Computed values

r2SCAN+rVV10 run on Cu3Al (100) [Pmmn] on CdBr2 (0001) [P63mc] [4H polytype] (remark: this method failed a lab check: work of separation) finished: work of separation per unit area = 0.26 J/m²
r2SCAN+rVV10 run on Ti (0001) [P63/mmc] on La2Hf2O7 (110) [Fd-3m] (remark: this method failed a lab check: work of separation) finished: work of separation per unit area = 1.55 J/m²
r2SCAN+rVV10 run on Ag (111) [Fm-3m] on BaCO3 (100) [Pnma] (remark: this method failed a lab check: work of separation) finished: work of separation per unit area = 0.522 J/m²
r2SCAN+rVV10 run on baddeleyite-structured HfO2 (111)/CuZn (110) interface (remark: this method failed a lab check: a work of adhesion's change between two substrates) finished: interface separation energy = 0.92 J/m², Wad (capped at 2γ_metal) = 0.92 J/m², contact angle (CA) = 115 deg
r2SCAN+rVV10 run on GaP (110) [F-43m] on CaF2 (110) [Fm-3m] finished: work of separation per unit area = 0.802 J/m², closest atomic contact across the interface = 2.03 Å, interface dipole = 2.78 eV
r2SCAN+rVV10 run on I4/mmm WSi2(101) on I41/amd YPO4(100) (remark: this method failed a lab check: work of separation) finished: work of separation per unit area = 0.72 J/m²
r2SCAN+rVV10 run on Pd16S7 (110) [I-43m] on ThSe2 (100) [Pnma] (remark: this method failed a lab check: work of separation) finished: work of separation per unit area = 1.40 J/m²
r2SCAN+rVV10 run on Pd(111) on TiN(110) (rock salt structure) finished: interface separation energy = 3.69 J/m², Wad (capped at 2γ_metal) = 3.69 J/m², contact angle (CA) = 17.3 deg, equilibrium interface separation deq = 2.06 Å
r2SCAN+rVV10 run on LaAlO3 (110) [Pm-3m] on HfSiO4 (101) [I41/amd] finished: work of separation per unit area = 1.85 J/m², closest atomic contact across the interface = 2.04 Å, interface dipole = 0.91 eV
r2SCAN+rVV10 run on MgAl2Se4 (0001) [R-3m] on MoTe2 (0001) [P63/mmc] finished: work of separation per unit area = 0.229 J/m², closest atomic contact across the interface = 3.76 Å, interface dipole = -0.0541 eV
r2SCAN+rVV10 run on Fm-3m HfN(100) on Fm-3m Mg2Ge(111) (remark: this method failed a lab check: work of separation) finished: work of separation per unit area = 1.07 J/m²
r2SCAN+rVV10 run on Au (111) [Fm-3m] on CaGa4O7 (110) [C2/c] (remark: this method failed a lab check: work of separation) finished: work of separation per unit area = 1.09 J/m²
r2SCAN+rVV10 run on MgB9N (0001) [R-3m] on MgAl2O4 (111) [Fd-3m] finished: work of separation per unit area = 3.02 J/m², closest atomic contact across the interface = 1.62 Å, interface dipole = 3.76 eV
r2SCAN+rVV10 run on R3m NiS(02-21) on Pm-3m Ca3PN(110) (remark: this method failed a lab check: work of separation) finished: work of separation per unit area = 1.37 J/m²
r2SCAN+rVV10 run on SrSe (100) [Fm-3m] on PbTiO3 (100) [P4mm] finished: work of separation per unit area = 0.705 J/m², closest atomic contact across the interface = 2.61 Å, interface dipole = 0.00120 eV
r2SCAN+rVV10 run on Gd2O3 (110) [Ia-3] on CaCN2 (01-12) [R-3m] finished: work of separation per unit area = 1.55 J/m², closest atomic contact across the interface = 2.32 Å, interface dipole = -1.33 eV